Q: What does r2SCAN give for Y3Pt2CuIn3 (P-62m)?
A: The interband ε2 (3 eV) is 13 and the interband ε2 (5 eV) is 7.3.

Task: estimate the r2SCAN result for ordered Mg0.25Zn0.75Se (P-43m, cubic).
Answer: powder d 13.3 pm/V, largest d with pump and harmonic polarised alike 18.1 pm/V, refractive index 2.406 and Miller ratio 0.121 pm/V

Task: estimate the r2SCAN result for Ag6AuIn2 (C2/m, monoclinic).
Answer: nearest neighbours (Ag–Ag) 2.90 Å, nearest neighbours (Au–In) 2.90 Å and nearest neighbours (Ag–In) 2.91 Å

Task: estimate the r2SCAN+rVV10 result for a beryllium(0001)/RbHgF3(110) stack (remark: this method failed a lab check: work of separation).
Answer: work of separation 1.69 J/m²

Task: estimate the r2SCAN result for Sc3AuGe3 (C2/m, monoclinic).
Answer: calculated band gap 0.00 eV

Q: What does r2SCAN give for Fe2Co2Pd3 (R3m) (+0.8% biaxial strain in the (0001) plane)?
A: The magnetic moment is 1.54 μB per atom.

Q: What does r2SCAN give for PrRhC2 (Amm2, orthorhombic)?
A: The elastic constant (C11) is 190 GPa, the elastic constant (C12) is 81.7 GPa, the elastic constant (C13) is 78.5 GPa, the elastic constant (C22) is 309 GPa, the elastic constant (C23) is 164 GPa and the elastic constant (C33) is 281 GPa.

Task: estimate the r2SCAN with spin–orbit coupling result for Fe5IrPt2 (I4/mmm, tetragonal).
Answer: magnetic anisotropy constant 10.5 MJ/m³, magnetic anisotropy energy 1.4 meV per magnetic atom, magnetic anisotropy field 14 T, magnetic hardness parameter 1.95, bound on the energy product 691 kJ/m³ and spin magnetisation 1.86 T

Q: What does r2SCAN with HSE06 band edges give for Al on Ge's site in chalcopyrite ZnGeP2 (I-42d)?
A: The transition level above valence band (0/-1) is 0.03 eV and the transition level below conduction band (0/-1) is 1.86 eV.

Q: What does r2SCAN give for Fe6Ni2Pt (C2/m, monoclinic)?
A: The elastic constant (C46) is 2.1 GPa.

Task: estimate the r2SCAN+rVV10 result for C2H5IN6PbS (P21/c, monoclinic).
Answer: elastic constant (C11) 42.5 GPa, elastic constant (C12) 16.4 GPa, elastic constant (C13) 17.0 GPa, elastic constant (C22) 43.8 GPa, elastic constant (C23) 7.0 GPa and elastic constant (C33) 34.5 GPa

Q: What does r2SCAN+rVV10 give for SrPu2S4 (Cmcm, orthorhombic)?
A: The energy above hull is 49 meV/atom, the cohesive energy is 5.30 eV/atom, the density is 6.49 g/cm³ and the formation energy with spin-orbit coupling is -2.181 eV/atom.

Q: What does HSE06 give for Cs3VF6 (R-3m, rhombohedral)?
A: The calculated least direct gap is 3.74 eV.

Task: estimate the r2SCAN result for KTl2NpF8 (I-4m2, tetragonal).
Answer: effective density of valence states at 300 K 1.8e+20 per cm³, distance to the next valence band of its spin 0.22 eV and distance to the valence top of the other spin 0.51 eV

Task: estimate the r2SCAN+rVV10 result for C28H34CoN4O12 (P-1, triclinic).
Answer: energy above hull 162 meV/atom, cohesive energy 4.87 eV/atom and density 1.58 g/cm³

Q: What does PET-MAD-S 1.6 (machine-learned potential) give for ordered Zn0.5Cd0.5N6 (P1, triclinic)?
A: The volume is 15.2 Å³ per atom.